gadolinium indium oxide Gd3InO6 in R-3, temperature: 300
functional: Boltzmann equation in the hybrid HSE06
remark: without scattering by spins
orientationally averaged κ_ph at T = 300 K from the BTE with HSE06 force constants: 10.19 W m-1 K-1
HSE06-BTE phonon thermal conductivity at 300 K, minimised over all directions: 9.40 W m-1 K-1
lattice thermal conductivity anisotropy ratio κ_max/κ_min at 300 K (BTE, HSE06): 1.12